Calculated properties

Mo4GeC2As (P-6m2) was studied in PBEsol+DMFT, where its calculated electronic band gap equals 0.0 eV.
Cs2Tl2ZnF6 (C2/m) was studied in HSE06 hybrid DFT, where its calculated electronic band gap equals 4.7 eV.